First-principles data

ZnPtAsO6 (space group P-31c) by r2SCAN => net spin moment 0.11 μB per atom
Ga₁₂PoS₁₁ (space group P321, #150) by HSE06+D3 => net spin moment 0.00 μB per atom
LaNi₄Rh (space group Cmmm, #65) by r2SCAN => net spin moment 0.37 μB per atom
Ta₂Ag₉Ni (space group I4/mmm, #139), I4/mmm atomic arrangement with 67% mixed pairs by PBEsol => net spin moment 0.16 μB per atom